La2AgSb (P4/mmm) | r2SCAN+rVV10 | lanthanum 5d occupation number per atom: 2.2 | La 5d-band center vs. EF (occupied states): -2.09 eV | lanthanum 4f occupation number per atom: 0.2 | La 4f-band center vs. EF (occupied states): -1.62 eV | silver 4d occupation number per atom: 9.8 | Ag 4d-band center vs. EF (occupied states): -5.02 eV
monoclinic Ag₂Au₆Pt (No. 12) | r2SCAN meta-GGA | platinum 5d occupation number per atom: 9.2 | Pt 5d-band center vs. EF (occupied states): -2.41 eV | silver 4d occupation number per atom: 9.9 | Ag 4d-band center vs. EF (occupied states): -4.59 eV | gold 5d occupation number per atom: 9.8 | Au 5d-band center vs. EF (occupied states): -4.28 eV